Simulation summary

* V2H on GaAs(110): r²SCAN interface energy E_int 0.86 J/m2
* Na2Al2SeS3 (C2): PBEsol+D3 computed electronic band gap 3.26 eV
* SnGeS4 (P2221, No. 17), 2:2 superlattice: r²SCAN volume 26.3 Å³ per atom
* KCaP3O9 (P-6c2, No. 188), hole carriers: r2SCAN+SOC 300 K Seebeck coefficient when doped to 1e+18 carriers per cubic centimeter 722 μV/K, 300 K Seebeck coefficient when doped to 1e+19 carriers per cubic centimeter 524 μV/K, 300 K Seebeck coefficient when doped to 1e+20 carriers per cubic centimeter 326 μV/K, 300 K Seebeck coefficient when doped to 1e+21 carriers per cubic centimeter 131 μV/K
* Mg8Pd2Au (C2/m, No. 12): r²SCAN shear modulus 22.9 GPa, tensile modulus 60.5 GPa, Poisson coefficient 0.32, calculated density 4.80 g/cm³, bulk modulus B 51.9 GPa, A^U 1.3
* SrCaP2 (P-62m), holes: HSE06+SOC maximum S²σ/τ at 300 K 5.8 ×10¹⁰ W/(m K² s), maximum S²σ/τ at 600 K 16 ×10¹⁰ W/(m K² s), maximum S²σ/τ at 900 K 27 ×10¹⁰ W/(m K² s)
* Sc8P3Te4Se (R-3m, No. 166): r²SCAN ⟨ε_2^inter⟩ (800–2500 nm) 8.2
* RbEuMnO3 (Cmcm, No. 63): r2SCAN+U shifted to the HSE06 gap long-wavelength limit of the optical refractive index n_∞ 2.09, high-frequency dielectric constant 4.35, birefringence Δn at long wavelengths 0.598, double refraction for 589 nm light 1.676, energy at which direct absorption first reaches 1 per micrometre 1.74 eV, computed absorption onset relative to the band gap 0.00 eV